| crystal | space group | system | method | result | experimental value |
|---|---|---|---|---|---|
| scheelite LuVO<sub>4</sub> | - | -3.6% (110) biaxial strain | r2SCAN meta-GGA | unit cell dimension c 10.61 Å; theoretical density 7.311 g/cc; nearest-neighbor distance averaged over all atoms 1.816 Å; minimum distance from V to its nearest neighbors 1.707 Å; distance from V to its farthest first-shell neighbor 1.754 Å; out-of-plane strain ε<sub>⊥</sub> for the (110) orientation 3.760 % | LuVO4 (zircon-type, I41/amd): density = 6.266 g/cm³ (single crystal, 296 K, X-ray density, single-crystal X-ray diffraction) |
| Cs<sub>3</sub>Ag<sub>2</sub>I | P4/mmm | uniaxial strain ε = -3% along [100] | HSE06 hybrid DFT | unit cell dimension c 13.94 Å; theoretical density 4.271 g/cc; nearest-neighbor distance averaged over all atoms 3.950 Å; minimum distance from Ag to its nearest neighbors 3.937 Å; distance from Ag to its farthest first-shell neighbor 4.699 Å; mean lateral strain ε<sub>lat</sub> 0.563 % | - |